Computed values

AgSbTe3 in R-3m, No. 166 was studied in r²SCAN+rVV10, where its shear modulus equals 16 GPa and its Young's modulus equals 42 GPa. NiSnP in P2_1/c, No. 14 was studied in r2SCAN meta-GGA, where its field gradient Vzz (Ni) equals -3.22 ×10²¹ V/m², its field gradient's asymmetry (Ni) equals 0.23, its quadrupole coupling size (Ni) equals 12.6 MHz, its highest NQR line (Ni) equals 6.35 MHz, its field gradient Vzz (Sn) equals 7.35 ×10²¹ V/m² and its field gradient's asymmetry (Sn) equals 0.61. Within r2SCAN meta-GGA, LuGa in Cmcm is found to have a unscreened plasma energy of free electrons of 3.76 eV, a least unscreened plasma energy over polarisations of 3.14 eV, a lowest plasmon of 14.19 eV, a sunlight absorbed by an opaque piece of 48 %, a daylight through a 10 nm film of 31 % and a width of hyperbolic range of 0.00 eV. Within PBEsol+DMFT at 600 K with a fixed double counting, paramagnetic, La12Ni6Pb in Im-3, No. 204 is found to have a paramagnet's gap by DMFT of 0.0 eV, a mass enhancement by DMFT of 1.00, an electronic heat capacity coefficient γ by DMFT, per formula unit of 63.2 mJ/(mol K²), a largest instantaneous local moment along one axis by DMFT of 1.00 μB and a paramagnet's largest lasting local moment along one axis by DMFT of 0.00 μB. Within r²SCAN with HSE06 band edges, the Sm–InGaP2(110) interface (remark: this method failed a lab check: a barrier's change between two contacts on one III–V crystal; this method failed a lab check: a barrier's change between two nitrides or other such compounds on Si or Ge; 4f levels left out) is found to have an electron barrier of 0.76 eV and a hole barrier of 0.98 eV. Within r²SCAN + spin-orbit coupling, holes in LiMnO4·3H2O in P63mc (remark: The holes are so heavy that they may hop rather than move in bands, which the calculation assumes) is found to have a Seebeck coefficient at 600 K (doping 1e+18 per cm³) of 885 μV/K, a Seebeck coefficient at 600 K (doping 1e+19 per cm³) of 687 μV/K, a Seebeck coefficient at 600 K (doping 1e+20 per cm³) of 488 μV/K and a Seebeck coefficient at 600 K (doping 1e+21 per cm³) of 287 μV/K. CaHf2Pd9 in P4/mmm, No. 123 was studied in r2SCAN meta-GGA, where its states at the Fermi level per eV per atom of its element (Ca 3d) equals 0.21, its states at the Fermi level per eV per atom of its element (Hf 5d) equals 0.35 and its states at the Fermi level per eV per atom of its element (Pd 4d) equals 0.093. Within DFT (PBEsol), ScInGeAl in P-1, No. 2 is found to have a volume of 18.9 Å³ per atom. Within r2SCAN meta-GGA, BaSeO3 (barium selenite) in P2_1/m, No. 11 is found to have a r2SCAN gap without the coupling of 4.36 eV. Hf2Cu2GaSiAs2 in P-4m2, No. 115 was studied in PET-OMat-S (machine-learned potential), where its bulk modulus equals 119 GPa. Within r²SCAN+rVV10 with HSE06 band edges, Sc on the As site in ScAsS3 in Pnma, No. 62 (defect formation energy minimized over growth conditions) is found to have a formation energy with Fermi level at valence band top (charge +2) of 0.62 eV and a formation energy with Fermi level at valence band top (charge 0) of 0.60 eV. NdThPd6 in P4/mmm, No. 123 was studied in r2SCAN meta-GGA, where its bulk modulus equals 138 GPa.